{"compound": "ZrIn2", "space_group": "Pnma", "method": "r²SCAN", "real permittivity ε′ at 633 nm": 4.9, "imaginary relative permittivity (2nk) at 633 nm": 21}
{"compound": "inverse perovskite Sr3GeO", "space_group": "Pnma", "system": "neutral oxygen-site vacancy, at the O-rich extreme", "method": "r2SCAN+rVV10", "formation energy of the unrelaxed defect [eV]": 7.27, "change in net magnetisation [μ_B]": 0.0}
{"compound": "CdP2 (100)/cubic CdS (110)", "method": "r2SCAN+rVV10", "ideal work of separation [J/m2]": 0.44, "shortest interfacial contact distance [angstrom]": 2.55, "potential step due to the interface dipole [eV]": -0.60}
{"compound": "PbSnGe2Te4", "space_group": "R3m", "system": "temperature: 900, bands: hse06, carriers: electrons, doping: 19", "method": "strained cells' levels (r2SCAN, without spin-orbit coupling)", "electron deformation potential [eV]": 2.3}
{"compound": "Y2GeSi", "space_group": "P21/m", "method": "r²SCAN", "shortest Ge–Si bond length [angstrom]": 2.59, "shortest Y–Si bond length [angstrom]": 2.95}
{"compound": "ReO2Cl3", "space_group": "Pnnm", "method": "r2SCAN+rVV10", "√⟨u_a²⟩ of Re at 298 K [angstrom]": 0.138, "rms displacement of Re along the b axis at 298 K [angstrom]": 0.113, "rms vibrational amplitude of rhenium in the c direction at 298 K [angstrom]": 0.147, "√⟨u_a²⟩ of O at 298 K [angstrom]": 0.180, "rms displacement of O along the b axis at 298 K [angstrom]": 0.155, "rms vibrational amplitude of oxygen in the c direction at 298 K [angstrom]": 0.167}
{"compound": "NdOCl", "space_group": "P4/nmm", "system": "oxygen antisite on the chlorine site", "method": "r2SCAN with HSE06 band edges", "0–0 transition energy for electron capture starting from charge state 0 [eV]": 3.63, "relaxation energy for electron capture in charge state 0 [eV]": 1.27, "mean energy of the phonons coupled to electron capture by a center of charge 0 [meV]": 37, "lower-bound estimate of the Huang–Rhys parameter S for electron trapping in charge state 0": 34.2, "peak photon energy emitted if electron capture by the 0 charge state is radiative [eV]": 2.36}
{"compound": "stannite-type CuZn2GaS4", "system": "sulfur-site vacancy", "method": "r2SCAN with HSE06 band edges", "0–0 transition energy for electron capture starting from charge state +2 [eV]": 1.75, "relaxation energy for electron capture in charge state +2 [eV]": 1.23, "mean energy of the phonons coupled to electron capture by a center of charge +2 [meV]": 16, "lower-bound estimate of the Huang–Rhys parameter S for electron trapping in charge state +2": 76.3, "classical electron capture barrier for charge state +2 [eV]": 0.05}
{"compound": "LiBaCrF6", "space_group": "P21/c", "method": "r2SCAN+U", "incompressibility [GPa]": 41}
{"compound": "AuNCO", "space_group": "P21/m", "method": "r2SCAN+D3(BJ)", "minimum optical phonon frequency ω_min at the Γ point (imaginary modes negative) [cm^-1]": 56.36}
{"compound": "Cu2ZnZrS4", "space_group": "I-42m", "method": "r²SCAN", "incompressibility [GPa]": 80}
{"compound": "Ibam Ba2ZnAs2(110) on C2/c GdNbO4(22-1), fit 2", "method": "r2SCAN+rVV10", "ideal work of separation [J/m2]": 0.720, "shortest interfacial contact distance [angstrom]": 2.64, "potential step due to the interface dipole [eV]": -1.14}